## PdCu2Zn6 (#189)
r2SCAN results
bulk modulus: 123 GPa

## V5Si (#166)
RPA@PBEsol results
remark: doubtful: it includes the strain energy of another functional's geometry
formation energy: -0.1 eV/atom

## SrNiP2O7 (#14), 300 K
r2SCAN+U results
a-axis κ_ph within one 100 nm crystallite: 2.1 W/m·K
lattice thermal conductivity along the b axis within a single 100 nm grain: 2.1 W/m·K
phonon thermal conductivity in the c direction inside one 100 nm grain: 1.9 W/m·K

## Zn3S2Te (#160)
r2SCAN results
volume: 22 Å³ per atom

## ordered Ca4As2.5P0.5 (#82)
HSE06 results
calculated E_gap: 0.0 eV

## SrNi3Cu9 (C2/m)
r2SCAN results
unscreened intraband plasma energy: 4.20 eV
lowest bare plasma energy over all polarisations: 3.96 eV
energy of the lowest-lying plasmon: 8.62 eV
negative of the ratio of the real to the imaginary part of the permittivity at 633 nm: 0.39
α_s (opaque sample): 35 %
visible light transmittance of a 10 nm film: 27 %

## vertical hafnium nitride bromide/bismuth tellurochloride heterostructure of monolayers
r2SCAN+rVV10 results
interface binding energy: 10.98 meV/Å²
interlayer spacing: 3.389 Å
interface dipole potential step: -0.01 eV

## Nb4AuIn (#65)
r2SCAN results
formation energy: -0.1 eV/atom

## Mg2TaMoO6 (#146), 300 K
r2SCAN+U results
median mean free path of heat carriers: 75 nm
median speed of heat-carrying phonons: 3.5 km s⁻¹
median phonon lifetime (heat-carrying modes): 16 ps

## LaNiRh (#187)
r2SCAN results
magnitude of the Ni quadrupole coupling constant: 16.8 MHz
Ni NQR frequency ν_NQR (highest line): 8.39 MHz
electric field gradient V_zz at Rh: 0.56 ×10²¹ V/m²
EFG asymmetry (Rh): 0.00

## NiAu2Zn (#225)
r2SCAN results
calculated E_gap: 0.0 eV

## pyrite-type palladium diantimonide (100) surface, top layer Sb, then Pd
r2SCAN results
Δz of surface Sb (positive away from the slab center): -0.26 Å

## magnesium indate (MgIn2O4) (#227), temperature: 300, mass of: In, mass: 96.0
Boltzmann equation in PET-MAD, on a structure that the potential relaxed and DFT didn't, with In's mass set to 96 results
orientationally averaged κ_ph at T = 300 K from the BTE with a machine-learned force field and an artificial mass for one element: 25.26 W/m·K
phonon thermal conductivity κ_ph in the best heat-conducting direction at 300 K with the mass of one atomic species altered (Boltzmann transport, machine learning interatomic potential): 25.26 W/m·K
smallest eigenvalue of κ_lat (MLIP, phonon BTE, T = 300 K, one element's mass altered): 25.26 W/m·K
lattice thermal conductivity anisotropy ratio κ_max/κ_min at 300 K (BTE, machine-learned potential, one element's mass changed): 1.00
average κ_L at 300 K without isotope scattering (MLIP, BTE, one element's mass altered): 25.37 W/m·K
mean relative phonon linewidth at 300 K (BTE, machine-learning potential, one element's mass changed): 1.15 %

## Ba2Cu2FeF12 (#2)
r2SCAN+U results
bulk modulus: 65 GPa

## moly disulfide (MoS2), diffusion of interstitial Na, bulk 2H, singly positive
CCSD(T) embedded in RPA+ results
remark: r2SCAN's barrier changed by -0.16 eV from the smaller supercell to the larger, so it may not be converged in the cell's size; The program warned of gap_may_close; this method missed its lab check
migration barrier in the (0 0 1) plane: 1.15 eV

## ordered Mg0.25Hg0.25Zn0.5S (#121), V_Zn
r2SCAN with HSE06 band edges results
remark: further charges may be stable
PL FWHM (300 K, electron capture, initial charge -1): 0.41 eV

## LaPtGa3 (#107)
HSE06 results
frequency of the lowest Γ-point optical mode (negative values denote imaginary frequencies): 69.90 cm^-1

## LaRhIrO6 (#163)
r2SCAN results
centroid of the La-projected phonon DOS: 107 cm^-1
centroid of the Rh-projected phonon DOS: 250 cm^-1
centroid of the Ir-projected phonon DOS: 193 cm^-1
centroid of the O-projected phonon DOS: 432 cm^-1

## (CH3NH3)2AgInBr6 (P-3)
r2SCAN+rVV10 results
conduction-band density-of-states effective mass: 1.1 m₀
effective density of states at the conduction band edge at 300 K: 3e+19 cm⁻³
energy separation to the next conduction band: 1.09 eV
effective mass of holes: 4.0 m₀
density of states effective mass of holes: 7.7 m₀
effective density of states in the valence band at 300 K: 5.4e+20 cm⁻³

## K4Pa3ZrTe8 (#166)
r2SCAN+rVV10 results
electric field gradient V_zz at Zr: -2.43 ×10²¹ V/m²
EFG asymmetry (Zr): 0.00
magnitude of the Zr quadrupole coupling constant: 10.3 MHz
Zr NQR frequency ν_NQR (highest line): 3.10 MHz

## Tl3CmCl6 (#14)
r2SCAN+rVV10 results
distance to the convex hull: 49 meV atom⁻¹
atomisation energy per atom: 3.67 eV/atom
crystal density: 5.72 g/cm³
total magnetization: 7 μB per formula unit
ΔH_f (incl. SOC): -1.699 eV/atom

## Nb5Ir4Ga (#123)
r2SCAN results
optical reflectivity R at 450 nm: 58 %
optical reflectivity R at 550 nm: 57 %
optical reflectivity R at 633 nm: 55 %
optical reflectivity R at 650 nm: 54 %

## FeCoPd6 (#123)
MS-B86bl results
electronic DOS in a window of about ±0.2 eV centered on the Fermi energy: 0.776 states/eV per atom
spin polarization P close to the Fermi level: -33.20 %
largest local magnetic moment (spin contribution): 3.397 μ_B

## Ba2Lu2O5 (#46), 300 K
r2SCAN results
phononic part of the thermal conductivity: 2.5 W/m·K
isotopically pure κ_ph: 2.5 W/m·K
phonon thermal conductivity κ_ph in grains of size 100 nm: 1.8 W/m·K
lattice thermal diffusivity: 1.3 mm²/s
volumetric heat capacity at constant volume: 2.01 MJ/(m³ K)
heat-capacity-weighted relative anharmonic linewidth (% of phonon frequency): 3.4